First-principles data

ScMn2Si2 (space group I4/mmm)
functional: r2SCAN
conventional cell volume (10 atoms): 147.0 Å³

monoclinic Sc6N2S (space group C2/m)
functional: r2SCAN
unit cell volume: 317.9 Å³
number of formula units Z: 2

rhombohedral Mo6NaSe8 (space group R-3)
functional: PBEsol
unit cell volume (hexagonal axes): 911.0 Å³
number of formula units Z: 3
volume per atom: 20.25 Å³

rhombohedral GaMn4Ge3 (space group R3)
functional: PBEsol
conventional cell volume (hexagonal axes): 306.7 Å³
number of atoms in the cell: 24